First-principles data

At the r2SCAN+rVV10 level, KMnHS (Cc) shows a net moment of 0.00 μB/formula unit.

According to r2SCAN, Cs2PdTeO5 (C2/m) has a magnetic moment per formula unit of 0.00 μB.

At the r2SCAN+rVV10 level, Tl5SrTiTaSe8 (P2) shows a net magnetic moment of 0.00 μB per formula unit.

According to rSCAN, intermetallic CoPd (R-3m) has a total magnetic moment of 2.26 μB/formula unit.